Calculated properties

intermetallic TiNiZn$_5$ in P4/mmm | GGA-PBEsol | unit cell volume (Z = 1): 100.1 Å³
SrRu$_2$Ge$_2$B in P4/mmm | r²SCAN | cell volume V: 99.18 Å³ | number of atoms in the cell: 6
Bi2Pd2O2Te in I4mm | r2SCAN+rVV10 | volume of the unit cell (Z = 2): 260.4 Å³ | volume per atom: 18.60 Å³
TlAlPSb in Pmm2 | MS1 | conventional cell volume (8 atoms): 227.9 Å³
CaBeAlSiSb in P3m1 | r²SCAN | unit-cell volume: 108.5 Å³ | number of formula units Z: 1
intermetallic RhAuPb$_4$ in I422 | GGA-PBEsol | cell volume: 279.1 Å³ | number of atoms in the cell: 12
intermetallic TaWMo$_4$ in P$\bar{3}$m1 | optB88-vdW | cell volume: 96.97 Å³ | number of formula units Z: 1 | volume per atom: 16.16 Å³
Pt5Te6 in R-3m | r2SCAN+D4 | volume of the unit cell (hexagonal axes): 778.1 Å³ | number of atoms in the cell: 33
Cs$_2$PdTeS in Imm2 | r2SCAN+rVV10 | volume of the conventional unit cell (Z = 2): 332.2 Å³
BaCr$_2$(SeO$_3$)$_4$ in P$\bar{1}$ | r2SCAN+U | cell volume V: 274.0 Å³ | number of formula units Z: 1
silver copper oxide (AgCu$_7$O$_4$) in C2/m | r²SCAN | conventional cell volume (Z = 2): 323.2 Å³
CaGa2O4 in Cmcm | r²SCAN | unit cell volume: 290.6 Å³ | number of formula units Z: 4
neodymium titanium germanide (NdTiGe) in P4/nmm | r²SCAN | cell volume (Z = 2): 136.1 Å³
intermetallic Ba$_2$CuAu$_6$In in C2/m | r²SCAN | unit cell volume: 512.4 Å³ | number of formula units Z: 2
In$_3$As$_2$Sb in I$\bar{4}$m2 | LDA | unit cell volume (Z = 2): 355.3 Å³
Ag$_2$CdSnTe$_2$SSe in P1 | GGA-PBEsol | unit-cell volume: 229.8 Å³ | number of formula units Z: 1
Ru3O8 in R3 | r²SCAN | unit cell volume (hexagonal axes): 358.1 Å³ | number of atoms in the cell: 33 | volume per atom: 10.85 Å³
silver selenide (Ag$_2$Se) in C2/m | HSE | volume of the unit cell: 2004 Å³ | number of atoms in the cell: 72
CuCd3InS5 in P1 | r²SCAN | unit cell volume (10 atoms): 236.0 Å³ | volume per atom: 23.60 Å³
Ni2HfSb in P63/mmc | r²SCAN | unit cell volume (8 atoms): 124.4 Å³
BC$_2$V$_6$ in R$\bar{3}$ | GGA-PBEsol | volume of the unit cell (hexagonal axes, 27 atoms): 290.2 Å³
intermetallic Pd$_8$Al in I4/mmm | PET-MAD-S 1.6 (machine-learned potential) | cell volume (Z = 2): 264.4 Å³
cesium titanium sulfide (Cs$_5$Ti$_2$S$_6$) in C2/c | r2SCAN+rVV10 | unit-cell volume (Z = 4): 1941 Å³
Cu3Au-type MgPt$_3$ | r2SCAN+SOC | volume of the unit cell: 60.54 Å³ | number of atoms in the cell: 4